crystal; space group; theory; remark; result
RbScSe₂O₆; P6₃mc, #186; revTPSS; -; volume of the unit cell (20 atoms) 346.4 Å³
Ce2In5Bi; I4/mmm; r2SCAN; -; "cell volume 430.9 Å³; number of formula units Z 2"
Li₄SnS₄ (lithium orthothiostannate); I4₁/amd, #141; r2SCAN; -; unit cell volume (Z = 4) 697.7 Å³
AlSn₂; I4/mmm, #139; PBE; -; "volume of the conventional unit cell 146.4 Å³; number of formula units Z 2; volume per atom 24.39 Å³"
MgZn3O4; Pmn21; rigid-ion Morse (force field); -; "conventional cell volume 187.8 Å³; number of atoms in the cell 16"
GePb6C6Sn; R3m; PBEsol; -; "unit cell volume (hexagonal axes) 824.5 Å³; number of atoms in the cell 42"
SnS₂ (tin disulfide); I4̄2d, #122; LDA; -; volume of the unit cell (12 atoms) 299.5 Å³
Ga2NP; P3m1; PET-OMat-S (machine-learned potential); -; "cell volume (Z = 1) 64.47 Å³; volume per atom 16.12 Å³"
Sr₂AsI; R3̄m, #166; PET-OMat-S (machine-learned potential); -; conventional cell volume (hexagonal axes, Z = 3) 441.7 Å³
Pb₄STe₃; P1̄, #2; MACE-MPA-0 (machine-learned potential); -; "volume of the unit cell 266.1 Å³; number of formula units Z 1"
AlRaO₆I; P312, #149; PBEsol; -; "unit-cell volume 133.7 Å³; number of atoms in the cell 9"
GaSbTeO₆; P312, #149; r2SCAN; -; "unit cell volume 137.6 Å³; number of atoms in the cell 9"
CsO₃Cl; Pmn2₁, #31; MACE-MPA-0 (machine-learned potential); doubtful: it relaxed to a cell whose proportions differ from the given one's by over 8%; "conventional cell volume 227.5 Å³; number of atoms in the cell 10"
GdNiO2; P4/mmm; mBEEF; -; "cell volume V 47.91 Å³; number of atoms in the cell 4"
C8H13ClN4O3; C2; r2SCAN+rVV10; -; unit cell volume (Z = 4) 1032 Å³
InYBa₂Te₅; Cmc2₁, #36; B3LYP; -; cell volume V (36 atoms) 1422 Å³
C40 CrSi2; P6222; vdW-DF-cx; -; "cell volume 106.4 Å³; number of formula units Z 3"
LuTaO4; P-4m2; PBE; -; unit-cell volume (Z = 1) 68.89 Å³
In₃Pt₂IrY₃; P6̄2m, #189; r2SCAN; -; "unit cell volume (9 atoms) 194.5 Å³; volume per atom 21.61 Å³"
wurtzite-derived MoZn₃N₄; -; r2SCAN; -; "unit cell volume 193.6 Å³; number of formula units Z 2"
B8 magnesium telluride; -; WC; -; volume of the unit cell (Z = 2) 105.6 Å³
Pt2PTe3; P-3m1; r2SCAN; -; "volume of the conventional unit cell 284.3 Å³; number of atoms in the cell 12; volume per atom 23.69 Å³"
InCl3; C2/m; BEEF-vdW; -; "volume of the unit cell (16 atoms) 468.5 Å³; volume per atom 29.28 Å³"
SnSi₁₁; R3, #146; SevenNet-l3i5 (machine-learned potential); -; "volume of the unit cell (hexagonal axes) 772.5 Å³; number of formula units Z 3; volume per atom 21.46 Å³"
ordered Sn₀.₅Ge₀.₅; Imm2, #44; revPBE; -; "conventional cell volume 377.5 Å³; number of atoms in the cell 12"
Sn₃RuCa₂; P6₃/mmc, #194; r2SCAN; -; volume of the unit cell (Z = 2) 279.8 Å³
HgZn₃Ge₂Te₈; C2, #5; r2SCAN; -; unit cell volume (28 atoms) 872.6 Å³
Al₂BAs₃; P3m1, #156; PET-MAD-S 1.6 (machine-learned potential); -; unit cell volume (6 atoms) 119.1 Å³
tetragonal Na3SbS4; P-421c; MACE-MPA-0 (machine-learned potential); -; "cell volume V 387.6 Å³; number of formula units Z 2"
Pt₃Nb; Pm3̄m, #221; AM05; -; unit cell volume (Z = 1) 61.51 Å³
Bi₄AgS₇; Cm, #8; r2SCAN+rVV10; -; "volume of the unit cell 587.0 Å³; number of formula units Z 2; volume per atom 24.46 Å³"
Al₂InAs₃; I4̄m2, #119; PET-MAD-S 1.6 (machine-learned potential); -; cell volume V (12 atoms) 295.6 Å³